Computed values

We ran r²SCAN on Zn3Cu8Y3 (Immm) and found that its number of 4d electrons per yttrium atom in filled states is 2.4, its centroid of the occupied Y 4d PDOS (EF = 0) is -2.44 eV, its number of 3d electrons per copper atom in filled states is 9.7, its centroid of the occupied Cu 3d PDOS (EF = 0) is -3.18 eV, its number of 3d electrons per zinc atom in filled states is 10 and its centroid of the occupied Zn 3d PDOS (EF = 0) is -7.50 eV.

When a film of LaSn3(110) on InP(110) is calculated with r2SCAN+rVV10 (remark: this method failed a lab check: work of separation), the work per unit area to separate the interface into two free surfaces is 1.06 J/m^2.